First-principles data

1. C-type Y₂O₃, complex formed by nitrogen replacing oxygen and calcium replacing yttrium: r2SCAN lowest energy found relative to the nearest pair (charge -2, 4.19 Å apart) -0.35 eV, lowest energy found relative to the nearest pair (charge -2, 4.33 Å apart) -0.31 eV, lowest energy found relative to the nearest pair (charge -2, 4.72 Å apart) -0.32 eV
2. monoclinic HfO2 (space group P21/c), Mg on Hf's site next to a vacancy of O: r2SCAN lowest energy found relative to the nearest pair (charge 0, 4.87 Å apart) 0.96 eV, lowest energy found relative to the nearest pair (charge 0, 4.98 Å apart) 1.03 eV
3. ZnO, complex formed by silicon replacing zinc and silicon replacing zinc: r2SCAN (remark: Si_Zn–Si_Zn(+4) may not be converged) lowest energy found relative to the nearest pair (charge +4, 4.56 Å apart) -0.87 eV
4. β-Ga2O3 (space group C2/m), Be on Ga's site next to Zn on Ga's site: r2SCAN lowest energy found relative to the nearest pair (charge -2, 4.47 Å apart) -0.05 eV
5. beta-Si₃N₄, complex formed by phosphorus replacing silicon and germanium replacing silicon: r2SCAN lowest energy found relative to the nearest pair (charge +1, 3.89 Å apart) 0.09 eV
6. corundum (Al₂O₃), complex formed by nitrogen replacing oxygen and gallium replacing aluminum: r2SCAN lowest energy found relative to the nearest pair (charge -1, 3.22 Å apart) 0.31 eV, lowest energy found relative to the nearest pair (charge -1, 3.43 Å apart) 0.30 eV, lowest energy found relative to the nearest pair (charge -1, 3.56 Å apart) 0.34 eV, lowest energy found relative to the nearest pair (charge -1, 3.86 Å apart) 0.37 eV, lowest energy found relative to the nearest pair (charge -1, 4.16 Å apart) 0.36 eV, lowest energy found relative to the nearest pair (charge -1, 4.33 Å apart) 0.35 eV
7. Ge, complex formed by a substitutional nitrogen dopant and a substitutional boron dopant: r2SCAN lowest energy found relative to the nearest pair (charge 0, 4.01 Å apart) -0.04 eV, lowest energy found relative to the nearest pair (charge 0, 4.71 Å apart) -0.14 eV, lowest energy found relative to the nearest pair (charge 0, 5.68 Å apart) -0.04 eV
8. cubic diamond (C), complex formed by a substitutional aluminum dopant and a substitutional aluminum dopant: r2SCAN lowest energy found relative to the nearest pair (charge -2, 2.52 Å apart) -3.20 eV, lowest energy found relative to the nearest pair (charge -2, 2.95 Å apart) -3.38 eV, lowest energy found relative to the nearest pair (charge -2, 3.56 Å apart) -3.16 eV
9. GaN, complex formed by scandium replacing gallium and calcium replacing gallium: r2SCAN lowest energy found relative to the nearest pair (charge -1, 4.5 Å apart) 0.01 eV
10. zinc-blende SiGe (space group F4̄3m, No. 216), complex formed by tin replacing germanium and gallium replacing silicon, ordered arrangement of the alloy atoms: r2SCAN lowest energy found relative to the nearest pair (charge -1, 4.6 Å apart) -0.10 eV
11. rutile GeO₂, complex formed by gallium replacing germanium and aluminum replacing germanium: r2SCAN lowest energy found relative to the nearest pair (charge -2, 4.41 Å apart) -0.14 eV
12. GaAs, complex formed by silicon replacing gallium and beryllium replacing gallium: r2SCAN lowest energy found relative to the nearest pair (charge 0, 5.67 Å apart) 0.06 eV